r2SCAN+D4 predicts that Br1 C3 N1 in No. 11 has a ρ of 2.29 g/cm³ and an energy above the convex hull of competing phases of 806 meV atom⁻¹.

r2SCAN+rVV10 predicts that K2 Li1 P1 in No. 194 has a ρ of 1.79 g/cm³, an energy above the convex hull of competing phases of 46 meV atom⁻¹ and an E$_{coh}$ of 2.22 eV/atom.

r2SCAN predicts that Cr1 O2 Rb1 in No. 122 has a ρ of 4.30 g/cm³, an energy above the convex hull of competing phases of 159 meV atom⁻¹ and an E$_{coh}$ of 4.38 eV/atom.

r2SCAN+U predicts that lithium manganate(V) in No. 31 has a ρ of 2.81 g/cm³ and an energy above the convex hull of competing phases of 60 meV atom⁻¹.

r2SCAN gives N1 Ni1 Sr8 in No. 164 a ρ of 3.07 g/cm³, an energy above the convex hull of competing phases of 33 meV atom⁻¹, an E$_{coh}$ of 2.56 eV/atom and a DOS at E$_F$ of 0.53 per eV per atom.

r2SCAN gives monoclinic arsenic tritelluride a ρ of 5.74 g/cm³, an energy above the convex hull of competing phases of 1 meV atom⁻¹ and an E$_{coh}$ of 2.51 eV/atom. When it is measured, the density is 6 g/cm³ (300 K) and the cohesive energy is 2.64 eV per atom (heats of formation).

r2SCAN+rVV10 predicts that Cs2 Cu2 Hf1 Se4 in No. 21 has a ρ of 5.87 g/cm³, an energy above the convex hull of competing phases of 5 meV atom⁻¹ and an E$_{coh}$ of 4.20 eV/atom.

r2SCAN predicts that U2AsS in R-3m has a ρ of 10.25 g/cm³, an energy above the convex hull of competing phases of 5 meV atom⁻¹, an E$_{coh}$ of 5.67 eV/atom and a DOS at E$_F$ of 0.58 per eV per atom.

r2SCAN gives CsCl-type LaIn in No. 221 a ρ of 6.80 g/cm³, an E$_{coh}$ of 3.81 eV/atom and a DOS at E$_F$ of 0.42 per eV per atom.

r2SCAN predicts that LiIrTe2 in P-3m1 has a ρ of 8.55 g/cm³ and an E$_{coh}$ of 3.91 eV/atom.

r2SCAN+U predicts that Li2Fe2MoO5 in P-1 has a ρ of 5.18 g/cm³.

r2SCAN+rVV10 predicts that Bi2 Rb2 Se6 Zr1 in No. 162 has a ρ of 5.42 g/cm³, an energy above the convex hull of competing phases of 4 meV atom⁻¹ and an E$_{coh}$ of 3.72 eV/atom.

r2SCAN gives Au1 Na3 S2 in No. 72 a ρ of 4.00 g/cm³, an energy above the convex hull of competing phases of 6 meV atom⁻¹ and an E$_{coh}$ of 3.15 eV/atom.

r2SCAN gives olivine-type Mg$_2$SnS$_4$ a ρ of 3.21 g/cm³, an energy above the convex hull of competing phases of 10 meV atom⁻¹ and an E$_{coh}$ of 3.80 eV/atom. As measured, it has a density of 3.237 g/cm³ (orthorhombic, single crystal, calculated from X-ray cell).

r2SCAN+U+rVV10 gives NaMnTiBr6 in P312 a ρ of 4.01 g/cm³.

r2SCAN+rVV10 gives Na1 Sb1 Se2 in No. 7 a ρ of 4.61 g/cm³, an energy above the convex hull of competing phases of 17 meV atom⁻¹ and an E$_{coh}$ of 3.07 eV/atom. In the lab, Na1 Sb1 Se2 (β, NaCl type, high-temperature modification, Fm-3m) shows a density of 4.73 g/cm³ (X-ray density).